r2SCAN+rVV10 predicts that Ag2CdSnTe3Se [Cm] has a magnetic moment of 0.00 μB per formula unit.